Sr2ZnP2 [Cmc2_1] by r2SCAN → refractive index for light polarized along the a axis 2.900, refractive index for light polarized along the b axis 2.823, refractive index nc (E ∥ c) 2.898